Within r2SCAN with independent particles and HSE06's gap, LuZn3As3 (#194) (gap: HSE06, wavelength: 589, thickness: 500) is found to have a spread in the absorption edge across light polarizations of 0.06 eV, an abs. coeff. (589 nm) of 6.21 per μm, a theoretical maximum solar cell efficiency for a film 500 nm thick of 9.5 % and an independent-particle electronic dielectric constant of 12.16.